Computed values

GAM predicts that a Li_Zn center in TiZnIn2 in P4/mmm (1 out of 8) has a DOS near EF (about ±0.4 eV) of 0.444 states/eV per atom. DFT (LDA) predicts that YAgCuIn in Imm2 has a DOS near EF (about ±0.4 eV) of 0.378 states/eV per atom. DFT-PBEsol gives CdNiO2 in Pmmm (constrained to the MgNiO2 lattice) a DOS near EF (about ±0.4 eV) of 0.298 states/eV per atom and a highest spin magnetic moment among all atomic sites of 1.268 μB. TASK predicts that MgMnPt2 in Pmmm (at 1.5 GPa) has a DOS near EF (about ±0.4 eV) of 0.245 states/eV per atom and a highest spin magnetic moment among all atomic sites of 4.278 μB. GAM gives a Pb_Mg center in MgLaCuGa in F-43m (1 out of 8) a DOS near EF (about ±0.4 eV) of 0.504 states/eV per atom. BEEF-vdW gives a Be_Fe center in tetragonal FeSi2 (1 out of 8) a DOS near EF (about ±0.4 eV) of 0.423 states/eV per atom. DFT-HSE06 predicts that Cd substituting for Al in CrCuAl in P4/nmm (1 in 8) has a DOS near EF (about ±0.4 eV) of 0.234 states/eV per atom. DFT-PBEsol gives Fe2Ir3 in C2/m (spins 120° spiral) a DOS near EF (about ±0.4 eV) of 1.124 states/eV per atom, a highest spin magnetic moment among all atomic sites of 2.142 μB and a relative energy ΔE (FM start = 0) of -27.49 meV per Fe atom. DFT (LDA) gives 4Hb-TaS2 in P63/mmc a DOS near EF (about ±0.4 eV) of 0.508 states/eV per atom. DFT-PBEsol gives a Bi_V center in tetragonal spinel ZnV2O4 (1 out of 8) a DOS near EF (about ±0.4 eV) of 0.546 states/eV per atom, a spin polarization near EF of -8.76 %, a cell spin magnetic moment of 0.718 μB and a highest spin magnetic moment among all atomic sites of 1.533 μB. BEEF-vdW predicts that a Cu_i⁰ center in Ca2IrCuN in P4/mmm (30 atoms/cell) has a DOS near EF (about ±0.4 eV) of 0.363 states/eV per atom. WC predicts that AlCd in P-6m2 ((1+1) SL) has a DOS near EF (about ±0.4 eV) of 0.405 states/eV per atom. DFT-r2SCAN gives YCo2Ge2 in I4/mmm a DOS near EF (about ±0.4 eV) of 0.602 states/eV per atom. DFT-r2SCAN predicts that a neutral Al-on-Fe antisite in FeAlGe in I4mm (27-atom cell) (remark: doubtful: the average over energy may be far from the value at the Fermi level itself, and can even change the other way) has a DOS near EF (about ±0.4 eV) of 0.212 states/eV per atom and a spin polarization near EF of 59.59 %. DFT-PBEsol predicts that a V_Ge⁰ center (site 2 of 3) in Ti3Nb3Ge4 in Amm2 (40 atoms/cell) has a DOS near EF (about ±0.4 eV) of 0.536 states/eV per atom. DFT-HSE06 gives P substituting for N (site 2 of 2) in Ta5CN4 in P-6m2 (1 in 16) a DOS near EF (about ±0.4 eV) of 0.226 states/eV per atom. DFT-HSE06 gives Y5HfN6 in C2/m (under 5 GPa pressure) a DOS near EF (about ±0.4 eV) of 0.106 states/eV per atom. vdW-DF-cx gives Hf2Ir5Pt in Pbam a DOS near EF (about ±0.4 eV) of 0.603 states/eV per atom. DFT-r2SCAN predicts that Rh4Co5 in I4/mmm has a DOS near EF (about ±0.4 eV) of 0.906 states/eV per atom, a spin polarization near EF of -46.28 % and a highest spin magnetic moment among all atomic sites of 2.150 μB. DFT-HSE06 gives a V_Ni⁰ center (next to 2 Mo and 10 Ni) in MoNi8 in I4/mmm (27 atoms/cell) a DOS near EF (about ±0.4 eV) of 0.691 states/eV per atom. DFT-PBEsol predicts that CaIrFeGe2 in I-4m2 has a DOS near EF (about ±0.4 eV) of 0.692 states/eV per atom, a spin polarization near EF of -38.27 % and a highest spin magnetic moment among all atomic sites of 0.774 μB. DFT-r2SCAN gives a Nb_Ta center (site 1 of 2) in Ta2WMoC4 in P3m1 (1 out of 8) a DOS near EF (about ±0.4 eV) of 0.466 states/eV per atom. BEEF-vdW predicts that Ir substituting for Fe in L10 NiFe in P4/mmm (1 in 16) has a DOS near EF (about ±0.4 eV) of 0.771 states/eV per atom, a spin polarization near EF of -32.92 %, a cell spin magnetic moment of 49.52 μB and a highest spin magnetic moment among all atomic sites of 2.673 μB. vdW-DF3-opt1 gives BaIrRhB2 in I-4m2 a DOS near EF (about ±0.4 eV) of 0.274 states/eV per atom.